Calculated properties

At the r2SCAN+U level, KCrO(SO4) (C2/c, No. 15) shows a calculated density of 3.17 g cm⁻³ and an energy relative to competing phases of 189 meV/atom. According to r2SCAN+rVV10, K2BaSrSb2 (P-6m2) has a calculated density of 4.15 g cm⁻³, an energy relative to competing phases of 5 meV/atom and an E_coh of 2.94 eV per atom.